Calculated properties

Co13Fe3 [Amm2]; MEAM (force field); volume of the conventional unit cell (32 atoms) 359.9 Å³; volume per atom 11.25 Å³
SiGeS2Se2 [P21]; HSE06+D3; volume of the conventional unit cell 324.3 Å³; number of atoms in the cell 12; volume per atom 27.03 Å³
Zr2MnZn3 [R-3m]; MACE-MPA-0 (machine-learned potential); volume of the conventional unit cell (hexagonal axes) 297.7 Å³; number of atoms in the cell 18; volume per atom 16.54 Å³
AlS [P63/mmc]; PET-OMat-S+D3(BJ) (machine-learned potential); volume of the conventional unit cell (8 atoms) 169.6 Å³
KHf4Nb2N9 [C2/m]; DFT (r2SCAN); volume of the conventional unit cell 501.4 Å³; number of atoms in the cell 32
Li10Cu2BN5 [R-3m]; DFT (r2SCAN); volume of the conventional unit cell (hexagonal axes) 538.9 Å³; number of formula units Z 3
ScPd2Tl [Fm-3m]; r2SCAN+rVV10; volume of the conventional unit cell (16 atoms) 281.8 Å³
LaAg3Ga [Cm]; DFT (PBEsol); volume of the conventional unit cell (10 atoms) 205.8 Å³
rocksalt SrO [Fm-3m]; DFT (r2SCAN); volume of the conventional unit cell (Z = 4) 137.4 Å³
MnNF [Pmn21]; DFT (PBEsol); volume of the conventional unit cell (Z = 4) 126.2 Å³
ZrCuSnSb [P4/nmm]; DFT (PBE); volume of the conventional unit cell (Z = 2) 165.1 Å³
Ca2AuP [R-3m]; r2SCAN+rVV10; volume of the conventional unit cell (hexagonal axes) 313.4 Å³; number of atoms in the cell 12; volume per atom 26.12 Å³
rocksalt YS; DFT-LDA; volume of the conventional unit cell (Z = 4) 157.6 Å³; volume per atom 19.70 Å³
ZrTi2NbN4 [P4mm]; DFT (r2SCAN); volume of the conventional unit cell 84.21 Å³; number of atoms in the cell 8
Ti4B3C [Cm]; DFT (PBEsol); volume of the conventional unit cell 159.8 Å³; number of atoms in the cell 16
SrCaAl4As4 [P-3m1]; r2SCAN+rVV10; volume of the conventional unit cell 237.8 Å³; number of formula units Z 1
WO2Cl [C2/m]; DFT (r2SCAN); volume of the conventional unit cell 289.9 Å³; number of atoms in the cell 16
KLiSe [P4/nmm]; DFT (PBE); volume of the conventional unit cell (Z = 2) 149.3 Å³
Mg2Zn3O5 [Cm]; DFT-LDA; volume of the conventional unit cell 229.0 Å³; number of formula units Z 2
HfSnS2Se2 [P2/m]; PBE+D3(BJ); volume of the conventional unit cell 141.5 Å³; number of atoms in the cell 6
NbGaAl4 [P6322]; DFT (r2SCAN); volume of the conventional unit cell (12 atoms) 192.2 Å³
MnCo3 [P63/mmc]; DFT (r2SCAN); volume of the conventional unit cell 92.34 Å³; number of formula units Z 2
Os2O3Br4 [Pmmm]; vdW-DF-cx; volume of the conventional unit cell (Z = 1) 185.0 Å³; volume per atom 20.55 Å³
Zn2SnGeP4 [I-4]; DFT (PBEsol); volume of the conventional unit cell 335.6 Å³; number of formula units Z 2